With PET-OMat-S (machine-learned potential), we obtain for hexagonal VFeP [P63/mmc] a unit cell volume of 67.80 Å³ and a number of atoms in the cell of 6.
Calculations on orthorhombic SO2 (sulfur dioxide) [Aea2] with LDA yield a unit cell volume of 176.7 Å³ and a number of atoms in the cell of 12.